Calculated properties

VTi$_3$Zr$_2$O$_2$ [Imm2, no. 44], -3.6% uniaxial strain along [010]
functional: HSE06
lowest q = 0 optical phonon frequency ν$_{opt}$ (minus sign if imaginary): 157.4 cm-1

monoclinic Co$_2$NiSe$_4$ [C2/m, no. 12]
functional: r²SCAN
ρλ along the worst axis: 72.2 ×10⁻¹⁶ Ω m²

Al$_2$Ag$_2$Sr [P4/nmm, no. 129]
functional: r²SCAN
σ$_{abs}$/V for a small spherical nanoparticle in water at λ = 400–700 nm: 30 μm²/μm³
σ$_{abs}$/V for a small spherical nanoparticle in water at λ = 700–1350 nm: 4.4 μm²/μm³

AuPt$_3$La$_2$As$_4$ [P$\bar{4}$m2, no. 115]
functional: r²SCAN
La 5d partial density of states at the Fermi level per eV per La atom: 0.34
La 4f partial density of states at the Fermi level per eV per La atom: 0.087
Pt 5d partial density of states at the Fermi level per eV per Pt atom: 0.22
Au 5d partial density of states at the Fermi level per eV per Au atom: 0.099
As 4s partial density of states at the Fermi level per eV per As atom: 0.033
As 4p partial density of states at the Fermi level per eV per As atom: 0.23

GaYNa$_2$S$_4$ [I$\bar{4}$, no. 82]
functional: GGA-PBEsol
remark: doubtful: it relaxed to a cell whose proportions differ from the given one's by over 8%
lowest q = 0 optical phonon frequency ν$_{opt}$ (minus sign if imaginary): 86.66 cm-1
average electronic part of the relative permittivity: 4.419
zero-frequency electronic refractive index (directional average): 2.102
birefringence (n$_e$ − n$_o$): -0.032

lithium triniobate (LiNb$_3$O$_8$) [Cmcm, no. 63], hole carriers
functional: HSE06+SOC
remark: The holes are so heavy that they may hop rather than move in bands, which the calculation assumes
S (900 K, doping 1e+18 cm⁻³): 819 μV K⁻¹
S (900 K, doping 1e+19 cm⁻³): 620 μV K⁻¹
S (900 K, doping 1e+20 cm⁻³): 422 μV K⁻¹
S (900 K, doping 1e+21 cm⁻³): 223 μV K⁻¹

Ti/CdS(000$\bar{1}$) Schottky contact
functional: r²SCAN with HSE06 band edges
remark: this method failed a lab check: a barrier's change between two contacts on one III–V crystal; this method failed a lab check: a barrier's change between two nitrides or other such compounds on Si or Ge
n-type Schottky barrier height: 0.163 eV
p-type Schottky barrier height: 2.00 eV
lab value: Ti on CdS: Schottky barrier for electrons = 0.84 eV (300 K)

FeMnSi$_2$ [P4/mmm, no. 123]
functional: r²SCAN
calculated band gap: 0.00 eV